Q: What does r2SCAN+rVV10 with HSE06 band edges give for an O atom occupying an As lattice site in AgGa<sub>2</sub>AsSe<sub>2</sub> (I-4m2, no. 119)?
A: The no-phonon line energy for electron trapping by the defect in charge state 0 is 0.63 eV, the relaxation energy for electron capture in charge state 0 is 0.83 eV, the ⟨ħω⟩ (e⁻ capture, initial q = 0) is 7 meV, the lower bound on the Huang–Rhys factor S for electron capture in charge state 0 is 119.2 and the classical nonradiative multiphonon (NMP) barrier for electron capture in charge state 0 is 0.01 eV.

Task: estimate the r2SCAN with HSE06 band edges result for Tm on Ca's site in CaZrSi2O7 (C2) (remark: further charges may be stable).
Answer: zero-phonon energy for hole capture at a centre of charge 0 5.10 eV, relaxation energy for hole capture in charge state 0 1.10 eV, average phonon energy ⟨ħω⟩ for hole trapping at a defect of charge 0 86 meV, lower bound on the electron–phonon coupling strength (Huang–Rhys S) for hole capture at defect charge 0 12.8, ΔE<sub>b</sub> (classical, nonradiative hole capture, q = 0) 3.62 eV and photoluminescence peak energy for radiative recombination of a valence-band hole with the defect in charge state 0 4.00 eV

Task: estimate the r2SCAN with HSE06 band edges result for an O vacancy in Ga<sub>4</sub>SiO<sub>8</sub> (C2/m, no. 12) (Wyckoff 4i, at 0.35 0 0.54 in direct coordinates) (remark: further charges may be stable).
Answer: zero-phonon energy for hole capture at a centre of charge 0 2.38 eV, relaxation energy for hole capture in charge state 0 1.20 eV, average phonon energy ⟨ħω⟩ for hole trapping at a defect of charge 0 49 meV, lower bound on the electron–phonon coupling strength (Huang–Rhys S) for hole capture at defect charge 0 24.7, ΔE<sub>b</sub> (classical, nonradiative hole capture, q = 0) 0.29 eV and photoluminescence peak energy for radiative recombination of a valence-band hole with the defect in charge state 0 1.18 eV

Task: estimate the r2SCAN+rVV10 with HSE06 band edges result for a Mo atom occupying an In lattice site in InP.
Answer: zero-phonon energy for hole capture at a centre of charge 0 1.03 eV, relaxation energy for hole capture in charge state 0 0.10 eV, photoluminescence peak energy for radiative recombination of a valence-band hole with the defect in charge state 0 0.93 eV and full width at half maximum of the emission band at room temperature for hole capture at charge 0 0.17 eV